CaAg4Ge2 (space group Cmmm) | DFT-r2SCAN | cell volume V (Z = 2): 273.4 Å³
NaAuTe (space group P63/mmc) | PET-OMAD-S (machine-learned potential) | cell volume V: 157.1 Å³ | number of formula units Z: 2 | volume per atom: 26.18 Å³
Mg2TaPd3 (space group P4/mmm) | PET-MAD-S 1.6 (machine-learned potential) | cell volume V (Z = 1): 95.03 Å³
Mg2LaTaO6 (space group R-3) | DFT-PBEsol | cell volume V (hexagonal axes, Z = 3): 383.1 Å³ | volume per atom: 12.77 Å³
Cd3S2Se (space group P63mc) | DFT-PBEsol | cell volume V: 308.5 Å³ | number of atoms in the cell: 12
Ca4Au (space group Pm-3m) | DFT-HSE06 | cell volume V (5 atoms): 199.5 Å³ | volume per atom: 39.89 Å³
yttrium sesquicarbide (space group I-43d) | DFT-r2SCAN | cell volume V (40 atoms): 560.0 Å³
MgSn3As2Br2 (space group P-3m1) | r2SCAN+rVV10 | cell volume V: 2086 Å³ | number of atoms in the cell: 80
CrIr3 (space group Pm-3m) | optB86b-vdW | cell volume V: 55.04 Å³ | number of atoms in the cell: 4
BaPd2P2 (space group P4/mmm) | r2SCAN-L | cell volume V: 105.2 Å³ | number of formula units Z: 1 | volume per atom: 21.04 Å³
6H-silicon carbide (space group P63mc) | DFT-PBE | cell volume V (12 atoms): 126.0 Å³
BaCaPb (space group F-43m) | DFT-HSE06 | cell volume V: 529.8 Å³ | number of atoms in the cell: 12
Ti6PdAg (space group Pm-3) | optPBE-vdW | cell volume V (8 atoms): 133.0 Å³ | volume per atom: 16.63 Å³
ordered Sn0.625Si0.375 (space group P-43m) | DFT-PBEsol | cell volume V: 232.1 Å³ | number of atoms in the cell: 8
Ra2PdAu (space group Fm-3m) | DFT-r2SCAN | cell volume V (16 atoms): 526.9 Å³
ScGaHfO5 (space group Cmc21) | DFT-r2SCAN | cell volume V (32 atoms): 406.1 Å³